First-principles data

| Formula | Symmetry | Functional | Remark | Result |
|---|---|---|---|---|
| Y3CBi | Cmmm | rev-vdW-DF2 | - | magnetic moment 0.00 μB per formula unit |
| monoclinic Li2Co2GeO5 | Cc | r²SCAN+U | - | net magnetic moment 0.00 μB per formula unit |
| zinc-blende manganese monosulfide | - | HSEsol | in its own antiferromagnetic order | magnetic moment per formula unit 0.00 μB |
| USbSe | P4/nmm | HSE06 | - | magnetic moment 2.82 μB per formula unit |
| monoclinic NpSeO5 | P21/m | TM | other calculations of this phase find no net moment | net moment 1.00 μB/formula unit |
| trigonal Sr4Ta2O9 | P321 | r2SCAN | - | net magnetic moment 0.00 μB/formula unit |
| orthorhombic LiMg5NiMnO8 | Immm | r²SCAN+rVV10 | - | net magnetic moment 0.00 μB per formula unit |
| MnFeP2Te6 | R3 | LDA | doubtful; another spin order may be lower | net moment per formula unit 1.99 μB |
| monoclinic NaSmCoWO6 | P21 | r²SCAN+rVV10 | 4f moments left out | net moment 0.00 μB per formula unit |
| Fe2AlB2 MAB phase | - | rMS-RPBEl | - | net moment 2.88 μB/formula unit |
| FeSnAs | Pmmn | r²SCAN+rVV10 | - | magnetic moment 2.51 μB per formula unit |
| tetragonal tungsten hemiboride (W2B) | I4/mcm | PBEsol | - | magnetic moment 0.00 μB per formula unit |